Calculated properties

Sr2ZnSi2 (C2/m) by DFT-r2SCAN -> bulk modulus K 48 GPa
2H-SnS₂, nitrogen-on-sulfur substitution by r2SCAN+rVV10 with HSE06 band edges (remark: further charges may be stable) -> zero-phonon line energy E_ZPL for capture of a hole by the defect with charge -1 1.27 eV, Franck-Condon shift d_FC for capture of a hole by a center of charge -1 0.56 eV, average phonon energy for hole capture in charge state -1 28 meV, lower bound on the electron–phonon coupling strength (Huang–Rhys S) for hole capture at defect charge -1 20.2, classical NMP hole-capture barrier (initial charge state -1) 0.23 eV, peak photon energy emitted if hole capture by the -1 charge state is radiative 0.71 eV
LuTa3O9 (P21/m), holes by r2SCAN + SOC -> thermoelectric power at 300 K and a carrier density of 1e+18 cm⁻³ 740 μV K⁻¹, thermoelectric power at 300 K and a carrier density of 1e+19 cm⁻³ 542 μV K⁻¹, thermoelectric power at 300 K and a carrier density of 1e+20 cm⁻³ 345 μV K⁻¹, thermoelectric power at 300 K and a carrier density of 1e+21 cm⁻³ 161 μV K⁻¹
CsRbBr2F2 (I4mm), (100) surface, 10.4 Å film by optB88-vdW (remark: doubtful: it includes the strain energy of another functional's geometry) -> surface energy σ 0.41 J/m²
BaCaMo₄O₈ (Amm2), +2.4% uniaxial strain parallel to [001] by PET-OMat-S (machine-learned potential) (remark: doubtful: it relaxed to a cell whose proportions differ from the given one's by over 8%) -> E_strained − E_unstrained 3.569 meV/atom, σ_uniaxial (tensile > 0) 3.508 GPa
CrMnAl (I4mm) by DFT-PBEsol -> DOS near E_F (about ±0.2 eV) 0.512 states/eV per atom, average Fermi velocity 3.247 10⁵ m/s, G_VRH 140.9 GPa, Hill Young's modulus E_H 346.6 GPa, elastic stiffness coefficient c11 408.7 GPa, elastic stiffness coefficient c12 106.1 GPa
TaCoSi (F-43m) by AM05 -> formation energy from the elements -0.71 eV/atom
BaGa₂As₂(121) (P2₁/c) by band alignment in G0W0 (on r2SCAN's bands) -> surface IP (G0W0) 4.56 eV, surface EA (G0W0) 2.69 eV
L12 TiPd₃ by MACE-MPA-0 (machine-learned potential) -> G_VRH 96.34 GPa, Hill Young's modulus E_H 247.9 GPa, elastic stiffness coefficient c11 296.1 GPa, elastic stiffness coefficient c12 142.5 GPa, elastic stiffness coefficient c44 112.1 GPa, ν_H 0.287
Hf₃S (P6₃22) by DFT-PBEsol -> softest optical mode frequency at q = 0 (negative if unstable) 48.72 cm⁻¹
K₂LiPaTe₄ (P2/m) by r2SCAN+rVV10 -> average Bader charge of K 0.79 e, average Bader charge of Li 0.91 e, average Bader charge of Pa 1.93 e, average Bader charge of Te -1.10 e
LaY₂Ni₂B₂N₃ (I4/mmm) by DFT-r2SCAN -> spectral position of the reflectivity minimum 600 nm, reflectivity at the bottom of the spectral dip 26 %